TlSbO2 (C2/c)
functional: r2SCAN+rVV10
conventional cell volume (16 atoms): 318.2 Å³
volume per atom: 19.89 Å³

Cd₂SeTe (P3m1, No. 156)
functional: LDA
unit cell volume: 120.7 Å³
number of formula units Z: 1